Simulation summary

crystal & space group & system & functional & result \\
\hline
cubic ScPtSb(110)/hexagonal BN(0001) & - & - & r2SCAN+rVV10 with HSE06 band edges & valence offset (film less substrate) 3.18 eV; conduction offset (film less substrate) -1.56 eV \\
Lu5Y3O12 & I212121 & - & r2SCAN & nearest neighbours (Lu–O) 2.19 Å; nearest neighbours (Y–O) 2.23 Å \\
Ga2TiS4 & P-3m1 & j: 0.1, double counting: fixed, bands: pbesol, kelvin: 600 & PBEsol+DMFT at 600 K with J = 0.1 eV and a fixed double counting & magnetic ions' share of the states at the poorer edge of the gap by DMFT, taken as 0 if there is no gap or a wide band sets it 0.00 % \\
C12H8Cl2N4Ni & Fdd2 & - & r2SCAN+rVV10 & density 1.83 g/cm³ \\
YRe4Si2 & P42/mnm, tetragonal & (001) facet, d_slab = 10.3 Å & r2SCAN & surface energy 2.91 J/m² \\
CaV2O4 & Fddd, orthorhombic & - & r2SCAN+U & vibrational free energy (50 K) 68 meV/atom; vibrational free energy (100 K) 67 meV/atom; vibrational free energy (200 K) 60 meV/atom; vibrational free energy (298 K) 47 meV/atom; vibrational free energy (600 K) -32 meV/atom; vibrational free energy (1000 K) -191 meV/atom \\
IrCuSn2 & P-3m1, trigonal & tin-119 Mössbauer spectra & r2SCAN & isomer shift against CaSnO3 or SnO2 (Sn) 1.84 mm/s; quadrupole splitting (Sn) -0.75 mm/s; field gradient Vzz (Sn) 9.07 ×10²¹ V/m²; field gradient's asymmetry (Sn) 0.00 \\
Ca2CoRh2Ir2B4 & Fmmm & - & r2SCAN & formation energy -0.63 eV per atom \\
TlPd2F5 & Imma, orthorhombic & - & r2SCAN & magnetic moment 0.00 μB per atom \\
LiPbInO4 & Imma, orthorhombic & (110) facet & r2SCAN+rVV10 & surface energy 1.01 J/m² \\
V15WFe4 & P4/mmm, tetragonal & - & r2SCAN & magnetisation 0.044 T; spin polarisation at Fermi level 20 % \\
Y3CoC4 & P-1, triclinic & - & r2SCAN & formation energy -0.34 eV per atom \\
Hf3SnO8 & P2, monoclinic & - & r2SCAN & powder d 0.32 pm/V; largest d with pump and harmonic polarised alike 0.45 pm/V; Miller ratio 0.009 pm/V \\
Ni8SiAs2 & C2/m, monoclinic & - & r2SCAN & interband ε2 (3 eV) 10; interband ε2 (5 eV) 7.8 \\
MgZnTe2 & Pna21, orthorhombic & - & r2SCAN+rVV10 & distance to the next valence band 0.00 eV \\
NaZnZr2F11 & C2/m & - & r2SCAN & energy above hull 4 meV/atom; cohesive energy 5.21 eV/atom; density 3.74 g/cm³ \\